DFT results

According to r2SCAN+rVV10, KNa₃Pb₄Se₄Te₂ [R3̄m] has a unit cell volume (hexagonal axes) of 2530 Å³, a number of formula units Z of 6 and a volume per atom of 30.12 Å³.

At the PET-MAD-S 1.6+D3(BJ) (machine-learned potential) level, Cs2HfF4Br2 [C2/m] (remark: doubtful: it relaxed to a cell whose proportions differ from the given one's by over 8%) shows a unit cell volume (Z = 2) of 472.0 Å³ and a volume per atom of 26.22 Å³.